{"compound": "scandium lead carbide Sc3PbC", "space_group": "Pm-3m", "method": "r²SCAN", "scattering efficiency of the most intense Raman band [×10⁻⁹ per cm per sr]": 0, "total Raman scattering efficiency S [×10⁻⁹ per cm per sr]": 0}